Calculated properties

| Formula | Symmetry | Method | Result |
|---|---|---|---|
| trigonal TlInPo | P$\bar{3}$m1 | r²SCAN+rVV10 | unit cell volume (Z = 2) 202.6 Å³ |
| KLuSn2O6 | P4/mmm | PBE+D3(BJ) | unit cell volume 133.1 Å³; number of atoms in the cell 10 |
| rhombohedral As$_2$O$_3$ (diarsenic trioxide) | R3m | r²SCAN+U | unit cell volume (hexagonal axes) 279.3 Å³; number of formula units Z 3 |
| rhombohedral ordered LiTa$_{0.5}$Nb$_{0.5}$Se$_3$ | R3 | DFT (PBE) | cell volume V (hexagonal axes) 668.8 Å³; number of atoms in the cell 30 |
| BaMgB₂O₅ | C2 | r²SCAN+D3(BJ) | volume of the conventional unit cell (Z = 2) 232.1 Å³; volume per atom 12.90 Å³ |
| K2NaI2Br | Immm | vdW-DF | unit cell volume 480.8 Å³; number of formula units Z 2 |
| Sb4Te3Se3 | R3m | HSE06+D3 | unit cell volume (hexagonal axes) 834.9 Å³; number of formula units Z 3 |
| tetragonal Ti$_5$CuNi$_2$ | P4$_2$/mmc | r²SCAN+rVV10 | volume of the conventional unit cell (Z = 2) 226.3 Å³ |
| Cs2CaMn2Te4 | C2/m | DFT (r2SCAN) | volume of the conventional unit cell (Z = 2) 671.9 Å³ |
| B2 GaNi | Pm$\bar{3}$m | DFT (PBE) | unit-cell volume (Z = 1) 24.85 Å³ |
| tetragonal CsTi$_2$Ir$_8$Sb$_2$ | P4/mmm | DFT (r2SCAN) | unit cell volume (13 atoms) 252.1 Å³ |
| ZnSiBi2 | P4/mmm | vdW-DF | volume of the unit cell (4 atoms) 109.5 Å³ |
| orthorhombic CaNiPd | Imma | DFT (r2SCAN) | cell volume V 202.7 Å³; number of atoms in the cell 12 |
| monoclinic Mg$_4$H$_7$F | Cm | hybrid DFT (HSE06) | unit-cell volume (Z = 4) 756.0 Å³ |
| Ru3CuGa4 | R-3m | SevenNet-l3i5 (machine-learned potential) | conventional cell volume (hexagonal axes, Z = 3) 334.1 Å³ |
| monoclinic Sr$_2$RuO$_5$ | C2/c | DFT (r2SCAN) | unit-cell volume 845.4 Å³; number of formula units Z 8 |
| hexagonal Hf$_4$AlPC$_2$ | P$\bar{6}$m2 | DFT (PBEsol) | volume of the conventional unit cell (8 atoms) 124.5 Å³ |
| tetragonal WReO$_6$ | P4/mmm | revPBE | unit-cell volume 110.7 Å³; number of formula units Z 1 |
| trigonal Cd$_2$BeSSe$_2$ | P3m1 | PET-OMat-S (machine-learned potential) | unit cell volume 145.7 Å³; number of atoms in the cell 6 |
| monoclinic GaB$_4$P$_5$ | Cm | GFN1-xTB (tight binding) | unit-cell volume 277.0 Å³; number of formula units Z 2; volume per atom 13.85 Å³ |
| rhombohedral La$_6$MoO$_{12}$ | R$\bar{3}$ | DFT (r2SCAN) | unit cell volume (hexagonal axes) 912.0 Å³; number of atoms in the cell 57 |
| tetragonal ordered Ga$_{0.8}$Al$_{0.2}$Sb | I$\bar{4}$ | DFT (r2SCAN) | conventional cell volume 579.2 Å³; number of atoms in the cell 20 |
| tetragonal Ti$_2$TaNbCo$_{12}$ | I4/mmm | SevenNet-0 (machine-learned potential) | volume of the unit cell 379.2 Å³; number of formula units Z 2 |
| cubic HfPdNiAl | F$\bar{4}$3m | DFT (PBEsol) | cell volume V 238.1 Å³; number of formula units Z 4 |